Simulation summary

* YTa$_{2}$Al$_{4}$ in #139: r2SCAN meta-GGA absorptive part of the interband relative permittivity at 3 eV 13, absorptive part of the interband relative permittivity at 5 eV 12
* SrScCuTe$_{3}$ (110) in #63, film thickness 12.1 Å: GAM surface ionisation energy 4.4 eV
* Cs$_{3}$TaO$_{4}$ in #62: r2SCAN meta-GGA bulk modulus K 27 GPa
* BaTb$_{2}$S$_{4}$ in #62, native Ba interstitial: r2SCAN+rVV10 with HSE06 band edges (remark: further charges may be stable; 4f levels left out) double donor level (2+/1+) above E$_{v}$ 2.45 eV, double donor level (2+/1+) below E$_{c}$ 0.13 eV, donor level (1+/0) above E$_{v}$ 2.55 eV, donor level (1+/0) below E$_{c}$ 0.03 eV
* Ag$_{2}$Ga$_{2}$S$_{3}$Te in #5, -0.75% isotropic strain within the (010) plane: DFT (PBEsol) volume per atom 23 Å^3/atom
* Mg$_{2}$ZnWN$_{4}$ in #121, conduction-band electrons: r2SCAN+SOC 900 K Seebeck coefficient when doped to 1e+18 carriers per cubic centimeter -606 μV K⁻¹, 900 K Seebeck coefficient when doped to 1e+19 carriers per cubic centimeter -408 μV K⁻¹, 900 K Seebeck coefficient when doped to 1e+20 carriers per cubic centimeter -216 μV K⁻¹, 900 K Seebeck coefficient when doped to 1e+21 carriers per cubic centimeter -69 μV K⁻¹
* glassy GaO (atomic ratio Ga:O = 40:60), N in an interstitial position: HSE06 hybrid DFT (remark: this method missed its lab check; a learned potential made the glass; often inside a band) σ of the vertical level E − E$_{V}$ over sites, q = +1 → 0 0.47 eV, σ of the vertical level E − E$_{V}$ over sites, q = 0 → -1 0.23 eV, σ of the vertical level E − E$_{V}$ over sites, q = -2 → -3 0.54 eV
* Ta$_{6}$W$_{5}$Al in #71: r2SCAN meta-GGA reflectance (λ = 450 nm) 50 %, reflectance (λ = 550 nm) 56 %, reflectance (λ = 633 nm) 59 %, reflectance (λ = 650 nm) 59 %
* CaCdCu$_{4}$O$_{6}$ in #25, +1% isotropic strain within the (001) plane: DFT (PBEsol) density of states within about 0.4 eV of the Fermi energy 0.294 states/eV per atom, strain energy 1.132 meV atom⁻¹, mean biaxial stress (tension positive) 1.614 GPa
* YGaTe3 in Ama2, electrons: HSE06+SOC 600 K Seebeck coefficient when doped to 1e+18 carriers per cubic centimeter -454 μV K⁻¹, 600 K Seebeck coefficient when doped to 1e+19 carriers per cubic centimeter -262 μV K⁻¹, 600 K Seebeck coefficient when doped to 1e+20 carriers per cubic centimeter -122 μV K⁻¹, 600 K Seebeck coefficient when doped to 1e+21 carriers per cubic centimeter -55 μV K⁻¹
* Zr$_{6}$ZnAs$_{2}$ in #189: r2SCAN meta-GGA volume-normalised absorption cross-section of a small spherical particle in water over 400–700 nm 15 μm²/μm³, volume-normalised absorption cross-section of a small spherical particle in water over 700–1350 nm 3.8 μm²/μm³
* C$_{6}$H$_{6}$NBr in #11: r2SCAN+rVV10 magnitude of C$_{Q}$(Br) 523 MHz, highest-frequency Br NQR line 262 MHz
* Ru2NiCu5 in P3m1, (11-20) surface, 6.4 Å film: DFT (PBEsol) density of states within about 0.2 eV of the Fermi energy 0.915 states/eV per atom
* Hf$_{2}$Ni$_{3}$Sn$_{2}$ in #160: r2SCAN meta-GGA elastic constant C$_{11}$ 238 GPa, elastic constant C$_{12}$ 121 GPa, elastic constant C$_{13}$ 98.7 GPa, elastic constant C$_{33}$ 235 GPa, elastic constant C$_{44}$ 56.6 GPa, elastic constant C$_{14}$ -20.7 GPa
* La$_{2}$AsO$_{2}$ in #139: SevenNet-l3i5 (machine-learned potential) volume per atom 21 Å^3/atom
* Y$_{3}$Ir$_{2}$Si$_{4}$ in #12: r2SCAN meta-GGA volume per atom 20 Å^3/atom